compound & space group & method & result \\
\hline
La2InSi2 & #55 & DFT (r2SCAN) & unit-cell volume (Z = 4) 512.2 Å³ \\
HfZrSi2O8 & I-4 & DFT-PBEsol & unit cell volume 232.6 Å³; number of atoms in the cell 24; volume per atom 9.690 Å³ \\
BaSr5As3 & P-1 & DFT (r2SCAN) & unit-cell volume (Z = 4) 1298 Å³ \\
hafnium titanate (HfTiO4) & #115 & PET-OMat-S (machine-learned potential) & unit cell volume 64.28 Å³; number of atoms in the cell 6 \\
NiMnI2 & #160 & DFT (r2SCAN) & volume of the unit cell (hexagonal axes) 352.2 Å³; number of formula units Z 3 \\
BCT-zinc(II) oxide & - & DFT (r2SCAN) & cell volume V 98.75 Å³; number of formula units Z 4 \\
Zn5S3Se2 & #5 & Stillinger-Weber (force field) & unit-cell volume (20 atoms) 424.0 Å³ \\
Ga5AlP3Sb3 & #146 & PET-OMat-S (machine-learned potential) & unit-cell volume (hexagonal axes) 914.8 Å³; number of atoms in the cell 36 \\
palladium cobaltate delafossite & - & HSEsol & conventional cell volume (hexagonal axes) 118.4 Å³; number of atoms in the cell 12 \\
magnesium orthosilicate (Mg2SiO4) & #36 & r²SCAN0 & unit-cell volume (28 atoms) 237.4 Å³; volume per atom 8.480 Å³ \\
Ag2HgSnS2Te2 & C2 & MACE-MPA-0 (machine-learned potential) & unit cell volume 478.9 Å³; number of atoms in the cell 16 \\
In2GaAlP3Sb & #8 & DFT-PBEsol & cell volume V (16 atoms) 395.6 Å³; volume per atom 24.72 Å³ \\
NaCl-type thallium(I) bromide & - & DFT (r2SCAN) & unit cell volume (Z = 4) 298.6 Å³; volume per atom 37.33 Å³ \\
Sc2ZnIn & #225 & hybrid DFT (HSE06) & cell volume V (16 atoms) 330.8 Å³ \\
cubic barium chloride & #225 & PET-OMAD-S+D3(BJ) (machine-learned potential) & unit cell volume (Z = 4) 367.8 Å³; volume per atom 30.65 Å³ \\
Cs2ZnGeCl6 & #160 & r²SCAN+rVV10 & conventional cell volume (hexagonal axes, 30 atoms) 800.4 Å³ \\
OsSe2 & Pa-3 & hybrid DFT (HSE06) & unit-cell volume 209.5 Å³; number of formula units Z 4 \\
Ba4Sb2F & I4/mmm & r²SCAN+rVV10 & cell volume V 510.2 Å³; number of formula units Z 2; volume per atom 36.44 Å³ \\
Ba2CdTeS6 & #87 & MACE-MPA-0 (machine-learned potential) & unit cell volume 542.4 Å³; number of atoms in the cell 20 \\
Heusler FeCo2Sn & - & DFT (r2SCAN) & unit cell volume 211.8 Å³; number of formula units Z 4; volume per atom 13.24 Å³ \\
In2AlSb3 & #44 & DFT-PBEsol & unit cell volume 392.6 Å³; number of formula units Z 2 \\
ZnY2ScN & #123 & DFT-PBEsol & unit cell volume 97.38 Å³; number of atoms in the cell 5; volume per atom 19.48 Å³ \\
GeSi3 & #164 & r²SCAN+rVV10 & cell volume V 495.8 Å³; number of formula units Z 6; volume per atom 20.66 Å³ \\
PbGaSiH & #156 & DFT-PBE & volume of the conventional unit cell (Z = 1) 76.12 Å³; volume per atom 19.03 Å³ \\